Calculated properties

GaB4As5 (Cm) was studied in r2SCAN (remark: without LO-TO splitting), where its ω_max(Γ) equals 666 cm⁻¹. MnAu₄Zn (C2/m) was studied in r2SCAN, where its average atomic basin volume of manganese from Bader analysis equals 10.7 Å³, its average atomic basin volume of gold from Bader analysis equals 19.3 Å³ and its average atomic basin volume of zinc from Bader analysis equals 11.3 Å³. Mg8Al (I4/mmm) was studied in r²SCAN+rVV10, where its average volume per atom equals 22 Å³/atom. Carbon substituting for oxygen (CO) in ilmenite-type LiNbO₃ (R3̄) was studied in HSE06, where its (+4/+3) level relative to the valence band maximum equals 3.51 eV and its (+4/+3) level's depth below the conduction band minimum equals 1.99 eV. Gold in an interstitial position (Auᵢ) in γ-Mg₂GeO₄ was studied in the study of a defect (r²SCAN, against HSE06's band edges), where its defect formation energy for a midgap Fermi level, minimized over the allowed atomic chemical potentials equals 7.58 eV and its interstitial formation energy at mid-gap (elemental reference) equals 7.58 eV. Within PET-OMat-S (machine-learned potential), TiCu2 (P6/mmm) is found to have a bulk modulus B0 of 136 GPa. Nitrogen substituting for oxygen (NO) in PbTiO₃ (C2/c) (site 8f at 0.1 0.44 0.92) was studied in r²SCAN with HSE06 band edges, where its ZPL position for electron capture by a center of charge 0 equals 2.97 eV, its E_rel (e⁻ capture at q = 0) equals 0.83 eV, its mean phonon energy Eph for capture of an electron by the 0 charge state equals 60 meV, its lower bound on the electron–phonon coupling strength (Huang–Rhys S) for electron capture at defect charge 0 equals 13.9, its classical NMP barrier (e⁻ capture, initial charge state 0) equals 1.37 eV and its emission peak energy for radiative electron capture in charge state 0 equals 2.14 eV. Within r²SCAN+U, Na2Mn3Cl8 (R-3m) is found to have a cv at 298 K of 0.623 kJ/(kg K). RbTbSe2 (R-3m) was studied in MS2 (remark: 4f levels left out), where its calculated minimum direct band gap equals 2.86 eV. Within r²SCAN+rVV10, InTe3 (Cmcm) is found to have an unscreened Drude ħω_p of 5.84 eV, a lowest bare plasma energy over all polarisations of 1.82 eV, a lowest plasmon energy of 6.62 eV, a quasi-static Q_LSPR (−ε1/ε2) at 633 nm of 0.40, a solar absorptance of an opaque sample of 32 % and a T_lum (film thickness 10 nm) of 24 %. Within HSE06 + spin-orbit coupling, holes in Sr3Ga3SbSi2O14 (P321) (remark: The holes are so heavy that they may hop rather than move in bands, which the calculation assumes) is found to have a thermoelectric power at 600 K and a carrier density of 1e+18 cm⁻³ of 840 μV/K, a thermoelectric power at 600 K and a carrier density of 1e+19 cm⁻³ of 641 μV/K, a thermoelectric power at 600 K and a carrier density of 1e+20 cm⁻³ of 443 μV/K and a thermoelectric power at 600 K and a carrier density of 1e+21 cm⁻³ of 244 μV/K. H₂S·2HF (P1) was studied in r²SCAN+rVV10, where its average volume per atom equals 13 Å³/atom.